Y8Si11 (Imm2, orthorhombic) by r2SCAN, harmonic, at constant volume => constant-volume heat capacity at 298 K (r2SCAN, harmonic approximation) 428 J/(mol K)
Fe7Ga4Al20 (Pm-3, cubic) by r2SCAN, harmonic, at constant volume => constant-volume heat capacity at 298 K (r2SCAN, harmonic approximation) 670 J/(mol K)
Ba2Nb3O9 (P-3m1, trigonal) by r2SCAN, harmonic, at constant volume => constant-volume heat capacity at 298 K (r2SCAN, harmonic approximation) 281 J/(mol K)
SiSe (Cmc21, orthorhombic) by r2SCAN+rVV10, harmonic, at constant volume => constant-volume heat capacity at 298 K (r2SCAN, harmonic approximation) 43.0 J/(mol K)
TiMoB (Cmcm, orthorhombic) by r2SCAN, harmonic, at constant volume => constant-volume heat capacity at 298 K (r2SCAN, harmonic approximation) 57.6 J/(mol K)
YTaC2 (R-3m, rhombohedral) by r2SCAN+rVV10, harmonic, at constant volume => constant-volume heat capacity at 298 K (r2SCAN, harmonic approximation) 76.8 J/(mol K)
MgTe2 (Pnnm, orthorhombic), element: Te by r2SCAN+rVV10, harmonic, at constant volume => constant-volume heat capacity at 298 K (r2SCAN, harmonic approximation) 71.7 J/(mol K)
Ba3ZnAl4 (P63mc, hexagonal) by r2SCAN, harmonic, at constant volume => constant-volume heat capacity at 298 K (r2SCAN, harmonic approximation) 189.6 J/(mol K)
NaIrP (P4/nmm, tetragonal) by r2SCAN, harmonic, at constant volume => constant-volume heat capacity at 298 K (r2SCAN, harmonic approximation) 68.7 J/(mol K)
CaRh4Ge2 (P42/mnm) by r2SCAN, harmonic, at constant volume => constant-volume heat capacity at 298 K (r2SCAN, harmonic approximation) 163.8 J/(mol K)
Be2SiO4 (I-42d, tetragonal) by r2SCAN, harmonic, at constant volume => constant-volume heat capacity at 298 K (r2SCAN, harmonic approximation) 94.5 J/(mol K) [measured: Be2SiO4 (phenakite, R-3): heat capacity 95.8 J/(mol K) (298 K)]
CaHoCd4 (P6/mmm, hexagonal) by r2SCAN, harmonic, at constant volume => constant-volume heat capacity at 298 K (r2SCAN, harmonic approximation) 146.4 J/(mol K)
Ag2BeSiO4 (P1, triclinic), element: Ag by r2SCAN, harmonic, at constant volume => constant-volume heat capacity at 298 K (r2SCAN, harmonic approximation) 140.8 J/(mol K)
rock-salt NbC (Fm-3m) by r2SCAN, harmonic, at constant volume => constant-volume heat capacity at 298 K (r2SCAN, harmonic approximation) 37.0 J/(mol K) [measured: heat capacity 36.86 J/(mol K) (298.15 K)]
γ-SeO2 (Pmc21, orthorhombic) by r2SCAN+rVV10, harmonic, at constant volume => constant-volume heat capacity at 298 K (r2SCAN, harmonic approximation) 56.4 J/(mol K) [measured: SeO2 (P42/mbc): heat capacity 58 J/(mol K)]
CaPrNiAlO6 (R3), element: Ni by r2SCAN, harmonic, at constant volume => constant-volume heat capacity at 298 K (r2SCAN, harmonic approximation) 190 J/(mol K)
MnRu3 (P63/mmc, hexagonal) by r2SCAN, harmonic, at constant volume => constant-volume heat capacity at 298 K (r2SCAN, harmonic approximation) 93.2 J/(mol K)
LiSi3N4 (Cmc21) by r2SCAN, harmonic, at constant volume => constant-volume heat capacity at 298 K (r2SCAN, harmonic approximation) 115.2 J/(mol K)
BaBi2O6 (P-31m, trigonal) by r2SCAN, harmonic, at constant volume => constant-volume heat capacity at 298 K (r2SCAN, harmonic approximation) 180.9 J/(mol K)
Ag5Au2 (C2/c, monoclinic) by r2SCAN, harmonic, at constant volume => constant-volume heat capacity at 298 K (r2SCAN, harmonic approximation) 170.8 J/(mol K)
ScPd2In4 (P4/mmm, tetragonal), element: Pd, at: M by r2SCAN, harmonic, at constant volume => constant-volume heat capacity at 298 K (r2SCAN, harmonic approximation) 168.7 J/(mol K)
CuGa3As2Te2 (P-4m2) by r2SCAN+rVV10, harmonic, at constant volume => constant-volume heat capacity at 298 K (r2SCAN, harmonic approximation) 188.8 J/(mol K)
chalcopyrite AgAlTe2 by r2SCAN, harmonic, at constant volume => constant-volume heat capacity at 298 K (r2SCAN, harmonic approximation) 94.4 J/(mol K)
Mg16TiAl12 (I-43m), element: Ti by r2SCAN, harmonic, at constant volume => constant-volume heat capacity at 298 K (r2SCAN, harmonic approximation) 664 J/(mol K)
RuIr3 (P63/mmc) by r2SCAN, harmonic, at constant volume => constant-volume heat capacity at 298 K (r2SCAN, harmonic approximation) 94.8 J/(mol K)
RbRh2Sb2 (I4/mmm, tetragonal) by r2SCAN+rVV10, harmonic, at constant volume => constant-volume heat capacity at 298 K (r2SCAN, harmonic approximation) 119.0 J/(mol K)
YB4 (P4/mbm, tetragonal), element: Y by r2SCAN, harmonic, at constant volume => constant-volume heat capacity at 298 K (r2SCAN, harmonic approximation) 71.0 J/(mol K)
LaInO (P4/nmm, tetragonal) by r2SCAN, harmonic, at constant volume => constant-volume heat capacity at 298 K (r2SCAN, harmonic approximation) 68.7 J/(mol K)
Ag2MgSiTe4 (I-42m, tetragonal) by r2SCAN, harmonic, at constant volume => constant-volume heat capacity at 298 K (r2SCAN, harmonic approximation) 189.6 J/(mol K)
HgSn3SbAs (P21/m, monoclinic) by r2SCAN+rVV10, harmonic, at constant volume => constant-volume heat capacity at 298 K (r2SCAN, harmonic approximation) 147.0 J/(mol K)
SrZr5O11 (Cmcm, orthorhombic) by r2SCAN, harmonic, at constant volume => constant-volume heat capacity at 298 K (r2SCAN, harmonic approximation) 330 J/(mol K)
LaTmO2Te (I4mm, tetragonal) by r2SCAN, harmonic, at constant volume => constant-volume heat capacity at 298 K (r2SCAN, harmonic approximation) 109.0 J/(mol K)